With r²SCAN, we obtain for tetragonal Ir2VGa in I4/mmm (remark: the magnetic order is undecided) a maximum local magnetic moment of 0.29 μB, a magnetic polarization J of 0.06 T, a magnitude of the spin polarisation of the Fermi-level density of states of 60 % and a FM stabilisation energy against the most favourable competing order of 1 meV per magnetic atom.